Simulation summary

Compound  Symmetry  Theory  Unit cell volume (24 atoms) [Å³]
orthorhombic HfGaCuS<sub>3</sub>  Cmcm  r2SCAN+rVV10  461.5